DFT results

When HfTiV2Ge2 [Cmcm] is calculated with r2SCAN meta-GGA, the volume of the unit cell is 377.9 Å³ and the number of formula units Z is 4.